DFT results

| crystal | symmetry | case | functional | remark | result |
|---|---|---|---|---|---|
| yttrium orthovanadate (YVO$_{4}$) | Cmcm, orthorhombic | O self-interstitial, under the most favorable growth conditions for the defect | r2SCAN with HSE06 band edges | - | defect formation energy of the +2 charge state for E$_{F}$ at the valence band edge -0.01 eV; defect formation energy of the +1 charge state for E$_{F}$ at the valence band edge 0.73 eV; defect formation energy of the 0 charge state for E$_{F}$ at the valence band edge 2.28 eV; defect formation energy of the -1 charge state for E$_{F}$ at the valence band edge 5.12 eV; defect formation energy of the -2 charge state for E$_{F}$ at the valence band edge 8.24 eV |
| PtNbZr$_{2}$ | Ama2, orthorhombic | - | r2SCAN | - | ρλ along the worst axis 14.4 ×10⁻¹⁶ Ω m² |
| USc$_{2}$Tl$_{2}$Te$_{6}$ | C2/m, monoclinic | - | r2SCAN+rVV10 shifted to the HSE06 gap | - | long-wavelength index of refraction 3.05; high-frequency dielectric constant ε$_{∞}$ 9.31; RI at 589 nm 3.57; birefringence Δn at long wavelengths 0.137; birefringence at 589 nm 0.355; lowest photon energy with direct absorption coefficient α$_{dir}$ ≥ 1 μm⁻¹ 1.40 eV |
| In$_{2}$Bi$_{2}$S$_{5}$O | P1, triclinic | - | MACE-MPA-0 (machine-learned potential) | - | formation enthalpy -0.57 eV per atom |
| Ca$_{2}$RbCs$_{2}$F$_{7}$ | I4/mmm, tetragonal | - | r2SCAN | - | effective mass of electrons 0.52 m0 |
| SrRuSn3 | I4mm | - | r2SCAN | - | spectral width of the indefinite-permittivity range 0.00 eV; average interband ε₂ between 800 and 2500 nm 33 |
| CdAg$_{2}$SiTe$_{3}$Se | Cm, monoclinic | holes | HSE06 with spin–orbit coupling | - | maximum power factor divided by relaxation time at 300 K 12 ×10¹⁰ W/(m K² s); maximum power factor divided by relaxation time at 600 K 32 ×10¹⁰ W/(m K² s); maximum power factor divided by relaxation time at 900 K 49 ×10¹⁰ W/(m K² s) |
| Sn$_{3}$Ti$_{2}$O$_{10}$ | P$\bar{4}$2$_{1}$m, tetragonal | (110) surface plane | r2SCAN | - | E$_{surf}$ 0.98 J m⁻² |
| Zn$_{6}$Ni$_{5}$Mn | Immm, orthorhombic | - | r2SCAN | - | Ni–Zn nearest-neighbor distance 2.44 angstrom; Mn–Zn nearest-neighbor distance 2.60 angstrom |
| Ca2Pt7GaP3 | I-4m2 | - | r2SCAN | - | Ca-3d N(E$_{F}$) per eV per Ca atom 0.14; Pt-5d N(E$_{F}$) per eV per Pt atom 0.32; Ga-4s N(E$_{F}$) per eV per Ga atom 0.049; Ga-4p N(E$_{F}$) per eV per Ga atom 0.12; P-3p N(E$_{F}$) per eV per P atom 0.30 |
| chalcopyrite zinc germanium nitride | - | - | r2SCAN | signs depend on the cell's orientation | ionic Pockels tensor component r$_{63}$^ion 0.34 pm/V; ionic Pockels tensor component r$_{41}$^ion 0.34 pm/V |
| zinc (Zn) | R$\bar{3}$m, rhombohedral | - | r2SCAN | - | DOS at the Fermi level 0.19 per eV per atom |
| gadolinium titanate (Gd$_{2}$Ti$_{2}$O$_{7}$) | Cmc2$_{1}$, orthorhombic | - | r2SCAN and HSE06 | - | longitudinal e$_{max}$ 2.99 C/m²; max. longitudinal piezo coefficient d 31.9 pC/N; largest shear piezoelectric modulus d 57.2 pC/N; abs(d$_{h}$) 13.9 pC/N; largest longitudinal open-circuit electric field per unit uniaxial stress 109 mV m/N; maximum thickness-mode electromechanical coupling coefficient k_t² 18.8 % |
| Zn$_{3}$V | P4/mmm, tetragonal | - | r2SCAN | - | average Bader charge of V 0.86 e; average Bader charge of Zn -0.29 e |
| BiLaSe | I4/mmm, tetragonal | - | r2SCAN+rVV10 | - | imaginary part of the dielectric constant due to interband transitions at 0.5 eV 2.2; imaginary part of the dielectric constant due to interband transitions at 0.75 eV 7.1; imaginary part of the dielectric constant due to interband transitions at 1 eV 6.0; imaginary part of the dielectric constant due to interband transitions at 1.25 eV 3.8; imaginary part of the dielectric constant due to interband transitions at 1.5 eV 3.2; imaginary part of the dielectric constant due to interband transitions at 2 eV 5.3 |
| CuLi$_{3}$B$_{3}$O$_{7}$ | P$\bar{1}$, triclinic | - | r2SCAN | - | modulus of elasticity in shear 33.0 GPa; elastic modulus (E) 84.1 GPa; Poisson's ratio 0.27; theoretical density 2.81 g/cm³; bulk modulus of elasticity 44.9 GPa; universal anisotropy index (5G_V/G$_{R}$ + K$_{V}$/K$_{R}$ − 6) 5.5 |
| SnRh$_{6}$La$_{2}$B | R$\bar{3}$m, rhombohedral | - | r2SCAN | - | ρλ along the worst axis 24.4 ×10⁻¹⁶ Ω m² |
| CrNi5 | P-62m | - | r2SCAN | - | Cr-3d N(E$_{F}$) per eV per Cr atom 0.61; Ni-3d N(E$_{F}$) per eV per Ni atom 0.85 |
| HfO$_{2}$(100) (P4$_{2}$/nmc) with a BeSiN$_{2}$(010) (Pna2$_{1}$) overlayer | - | - | r2SCAN+rVV10 | - | W$_{sep}$ 2.03 J m⁻²; closest atomic contact across the interface 1.65 angstrom; interface dipole potential 1.87 eV |
| Sn$_{7}$Be$_{8}$GeAs$_{12}$P$_{4}$ | P1, triclinic | (210) surface plane | r2SCAN | - | E$_{surf}$ 0.87 J m⁻² |
| CoFe | Cmme | (010) surface, 5.9 Å film | PBEsol | - | magnetic moment per atom 2.23 μ_B/atom |
| MgZr2Mo | P4/mmm | - | PET-MAD-S 1.6 (machine-learned potential) | - | K$_{0}$ 70 GPa |
| NaSbSe$_{2}$ | R$\bar{3}$m, rhombohedral | - | r2SCAN | - | magnetic moment per atom 0.00 μ_B/atom |
| BiGdSr$_{4}$O$_{8}$ | P2/m, monoclinic | 155Gd Mössbauer spectrum | r2SCAN | - | Gd IS (vs. SmPd$_{3}$ source) 0.46 mm/s; Gd quadrupole coupling constant 5.11 mm/s; gadolinium electric field gradient (V$_{zz}$) 11.6 ×10²¹ V/m²; (V$_{xx}$ − V$_{yy}$)/V$_{zz}$ at the Gd site 0.16 |
| BaHf$_{4}$P$_{6}$O$_{24}$ | R$\bar{3}$, rhombohedral | - | r2SCAN | - | K$_{0}$ 63 GPa |
| Mg6IrPd2 | P-3m1 | - | PET-OMAD-S (machine-learned potential) | without LO-TO splitting | top zone-centre optical mode 319 cm-1 |
| NaBH4 | P42/nmc | - | HSE06 | - | calculated band-gap energy 7.59 eV |
| VNbMoP3 | R3 | +1.6% biaxial strain in the (0001) plane | r2SCAN | - | lowest zone-center optical phonon frequency (negative if imaginary) 195.7 cm-1 |
| β-gallium(III) selenide | - | Mg atom occupying a Ga lattice site | the study of a defect (r2SCAN, along one configuration coordinate) | - | defect luminescence FWHM at 300 K 0.30 eV; total Huang-Rhys (HR) factor of the defect centre 9.2 |
| VMoS$_{3}$Te | P3m1, trigonal | Fe atom occupying a Mo lattice site (3-fold site), on 1 of 6 sublattice sites | rVV10 | - | D(E) averaged from about 0.4 eV below to about 0.4 eV above E$_{F}$ 0.457 states/eV per atom; spin polarisation near the Fermi level -15.51 %; net spin magnetic moment per cell 5.844 μB; highest spin moment of any atom 0.885 μB |
| InAuHf$_{2}$ | I4/mmm, tetragonal | - | r2SCAN | - | theoretical density 13.91 g/cm³; mean nearest-neighbour distance 3.034 angstrom; cell parameter a 4.340 angstrom; c lattice constant 8.481 angstrom; mean In–neighbor distance (12 nearest neighbors) 3.045 angstrom |
| Ge3O4 | P42/mbc | at 300 K | r2SCAN | - | single-grain lattice thermal conductivity κ$_{l}$ (a axis, 100 nm grain) 4.0 W/mK; b-axis lattice thermal conductivity of a single 100 nm grain 4.0 W/mK; intragranular κ$_{lat}$ along the c axis (grain size 100 nm) 8.1 W/mK |